First-principles data

DFT-r2SCAN run on Pt₃IrSc₄ [Pmmm] finished: interband ε2 (0.5 eV) = 35, interband ε2 (0.75 eV) = 30, interband ε2 (1 eV) = 18, interband ε2 (1.25 eV) = 10, interband ε2 (1.5 eV) = 9.9, interband ε2 (2 eV) = 7.5
DFT-PBEsol run on ordered Cd₀.₇₅Hg₀.₂₅S [Cmmm] (remark: without LO-TO splitting) finished: top optical phonon = 269 cm-1
r2SCAN+rVV10 run on Sb₂Se₃ bilayer (remark: this method failed a lab check: work of separation) finished: work of separation = 0.307 J/m²
HSE06 on a learned potential's paths run on CdCl2-type NiCl₂, Ni vacancy hopping, ion charge: 2, path: the easiest finished: migration barrier = 0.97 eV